## intermetallic La₂Ag₃CuAl₄ (space group C222), Sr_La, substitution level 1/6
r²SCAN+SOC results
remark: doubtful: it includes the strain energy of another functional's geometry
substitution energy E_sub: 0.68 eV

## InAl₂BP₄ (space group R3m), Si_Al (site 1 of 2), substitution level 1/8
OFR2 results
substitution energy E_sub: 1.56 eV

## monoclinic Sr₂SiO₄, Ag_Si, substitution level 1/4
HSE results
remark: doubtful
substitution energy E_sub: 13.33 eV

## Zn₅SSe₄ (space group I4̄), Te_Se, substitution level 1/16
r²SCAN results
substitution energy E_sub: 0.76 eV

## Sc5BiTe4 (space group C2/m), Se substituting for Te (site 1 of 2), 1 in 12
r²SCAN results
substitution energy E_sub: -1.13 eV

## intermetallic LaSc₂Zn (space group P4/mmm), Lu_Sc, substitution level 1/16
PET-OMat-S (machine-learned potential) results
substitution energy E_sub: -0.03 eV

## yttrium manganese gold carbide (Y₂MnAuC) (space group P4/mmm), B_C, substitution level 1/6
GGA-PBEsol results
substitution energy E_sub: 1.28 eV

## HfSiC₂ (space group P6₃mc), Sb_Si (site 2 of 2), substitution level 1/12
SevenNet-l3i5 (machine-learned potential) results
substitution energy E_sub: 1.64 eV